Computed values

r2SCAN run on Y4RuCu [C2/c] finished: average net Bader charge per Y atom = 1.18 e, average net Bader charge per Ru atom = -2.44 e, average net Bader charge per Cu atom = -2.28 e